Simulation summary

r²SCAN+rVV10 run on Ga(010) on YAlO3(001) (orthorhombic perovskite structure) (remark: this method failed a lab check: a work of adhesion's change between two substrates) finished: interface separation energy = 1.11 J/m², work of adhesion (capped at twice the metal surface energy) = 1.11 J/m², angle of contact = 99 deg
r²SCAN+rVV10 run on Se (10-10) (P3_121)/AlGaAs2 (100) (P-4m2) [zincblende (110)] interface finished: work of separation per unit area = 0.718 J/m², shortest film–substrate distance = 2.35 Å, interface dipole barrier = 0.104 eV
r²SCAN+rVV10 run on Bi2Te2S (0001) (R-3m)/InAs (111)A (F-43m) interface finished: work of separation per unit area = 0.35 J/m², shortest film–substrate distance = 2.55 Å
r²SCAN+rVV10 run on Ni (111)/Sr-terminated SrSnO3 (010) (remark: this method failed a lab check: a work of adhesion's change between two substrates) finished: interface separation energy = 1.24 J/m², work of adhesion (capped at twice the metal surface energy) = 1.24 J/m², angle of contact = 120 deg
r²SCAN+rVV10 run on SrZrN2 (10-14) (R-3m)/BaSnO3 (110) (Pm-3m) interface finished: work of separation per unit area = 1.22 J/m², shortest film–substrate distance = 2.08 Å, interface dipole barrier = -1.44 eV
r²SCAN+rVV10 run on MoP (10-10) (P-6m2)/NaMgAs (001) (P4/nmm) interface (remark: this method failed a lab check: work of separation) finished: work of separation per unit area = 0.69 J/m²
r²SCAN+rVV10 run on NbP (103) (I4_1md)/MgGeO3 (110) (C2/c) interface (remark: this method failed a lab check: work of separation) finished: work of separation per unit area = 0.59 J/m²
r²SCAN+rVV10 run on Zr3Al3C5 (0001) (P6_3/mmc)/Cu3Sn (021) (Pmmn) interface finished: work of separation per unit area = 2.34 J/m², shortest film–substrate distance = 2.45 Å, ΔΦ (Zr3Al3C5 relative to Cu3Sn) = -1.49 eV
r²SCAN+rVV10 run on Ru(0001) on Mg-ended KMgF3(001) (cubic perovskite structure) (remark: this method failed a lab check: a work of adhesion's change between two substrates) finished: interface separation energy = 0.60 J/m², work of adhesion (capped at twice the metal surface energy) = 0.60 J/m², angle of contact = 145 deg
r²SCAN+rVV10 run on ZnSiN2 (010) (Pna2_1)/BAs (110) (F-43m) interface finished: work of separation per unit area = 1.87 J/m², shortest film–substrate distance = 1.46 Å, interface dipole barrier = -0.661 eV
r²SCAN+rVV10 run on Pnma LaYO3(110) on P-3m1 BaMg2As2(0001) finished: work of separation per unit area = 1.31 J/m², shortest film–substrate distance = 1.92 Å, interface dipole barrier = -1.56 eV
r²SCAN+rVV10 run on NdZn (111) (Pm-3m)/Ga (100) (Cmce) interface finished: work of separation per unit area = 2.22 J/m², shortest film–substrate distance = 2.53 Å, ΔΦ (NdZn relative to Ga) = -1.01 eV
r²SCAN+rVV10 run on W (110)/Ni2Si (210) finished: interface separation energy = 4.79 J/m², work of adhesion (capped at twice the metal surface energy) = 4.79 J/m², angle of contact = 77 deg, interface distance d_int = 1.89 Å
r²SCAN+rVV10 run on WS2 (0001) (P6_3/mmc)/MoS2 (0001) (R3m) interface finished: work of separation per unit area = 0.36 J/m², shortest film–substrate distance = 3.54 Å, interface dipole barrier = -0.03 eV
r²SCAN+rVV10 run on Ca3BiN (110) (Pm-3m)/AgYTe2 (100) (P-42_1m) interface finished: work of separation per unit area = 0.69 J/m², shortest film–substrate distance = 3.28 Å
r²SCAN+rVV10 run on Cmcm AgCuS(010) on Fd-3m Si(110) finished: work of separation per unit area = 1.91 J/m², shortest film–substrate distance = 2.14 Å, interface dipole barrier = 0.26 eV
r²SCAN+rVV10 run on Mo2C (010) (Pbcn)/TaB2 (0001) (P6/mmm) interface finished: work of separation per unit area = 5.34 J/m², shortest film–substrate distance = 2.13 Å, ΔΦ (Mo2C relative to TaB2) = -0.44 eV
r²SCAN+rVV10 run on Pd3S (001) (Cmcm)/LaNbO4 (110) (C2/c) interface (remark: this method failed a lab check: work of separation) finished: work of separation per unit area = 1.24 J/m²
r²SCAN+rVV10 run on Au(001) on NbB(111) (CrB structure) finished: interface separation energy = 3.18 J/m², work of adhesion (capped at twice the metal surface energy) = 2.79 J/m², angle of contact = 0 deg, interface distance d_int = 1.96 Å
r²SCAN+rVV10 run on LaPd3 (111) (Pm-3m)/Zr (0001) (P6_3/mmc) interface finished: work of separation per unit area = 3.20 J/m², shortest film–substrate distance = 2.65 Å, ΔΦ (LaPd3 relative to Zr) = -0.752 eV
r²SCAN+rVV10 run on Pnma ZrPtGe(001) on Fm-3m LaH2(111) finished: work of separation per unit area = 2.84 J/m², shortest film–substrate distance = 1.73 Å, ΔΦ (ZrPtGe relative to LaH2) = 1.98 eV
r²SCAN+rVV10 run on AcH2 (110) (Fm-3m)/Ba2BiSbO6 (11-20) (R-3) interface (remark: this method failed a lab check: work of separation) finished: work of separation per unit area = 2.23 J/m²
r²SCAN+rVV10 run on SrTl (110) (Pm-3m)/SrHg (110) (Pm-3m) interface finished: work of separation per unit area = 1.39 J/m², shortest film–substrate distance = 3.44 Å, ΔΦ (SrTl relative to SrHg) = 0.232 eV
r²SCAN+rVV10 run on Ti5Al2C3 (0001) (R-3m)/InGaN2 (100) (Pmc2_1) [wurtzite (11-20)] interface (remark: this method failed a lab check: work of separation) finished: work of separation per unit area = 4.25 J/m²
r²SCAN+rVV10 run on Au (111)/ZnGa2O4 (001) (remark: this method failed a lab check: a work of adhesion's change between two substrates) finished: interface separation energy = 0.950 J/m², work of adhesion (capped at twice the metal surface energy) = 0.952 J/m², angle of contact = 103 deg
r²SCAN+rVV10 run on Sc5Si3 (10-11) (P6_3/mcm)/FeAl6 (001) (Cmcm) interface finished: work of separation per unit area = 2.74 J/m², shortest film–substrate distance = 2.37 Å, ΔΦ (Sc5Si3 relative to FeAl6) = -1.10 eV
r²SCAN+rVV10 run on InGaSb2 (100) (P-4m2) [zincblende (110)]/NiF2 (100) (P4_2/mnm) interface finished: work of separation per unit area = 0.71 J/m², shortest film–substrate distance = 2.09 Å, interface dipole barrier = -0.99 eV
r²SCAN+rVV10 run on W (110) (Im-3m)/Sb2Te (0001) (P-3m1) interface finished: work of separation per unit area = 2.12 J/m², shortest film–substrate distance = 2.65 Å, ΔΦ (W relative to Sb2Te) = 0.67 eV
r²SCAN+rVV10 run on Pm-3m NdB6(111) on Cmcm CsCuO(110) (remark: this method failed a lab check: work of separation) finished: work of separation per unit area = 0.34 J/m²
r²SCAN+rVV10 run on Ge4As2Te7 (0001) (R-3m)/PbS (111) (Fm-3m) interface finished: work of separation per unit area = 0.34 J/m², shortest film–substrate distance = 3.43 Å
r²SCAN+rVV10 run on ScNbO4 (110) (P2/c)/GeTe (11-20) (R3m) interface finished: work of separation per unit area = 0.46 J/m², shortest film–substrate distance = 1.91 Å, interface dipole barrier = -0.75 eV
r²SCAN+rVV10 run on Mo2GaC (10-10) (P6_3/mmc)/Mo (110) (Im-3m) interface finished: work of separation per unit area = 3.77 J/m², shortest film–substrate distance = 2.27 Å, ΔΦ (Mo2GaC relative to Mo) = -0.409 eV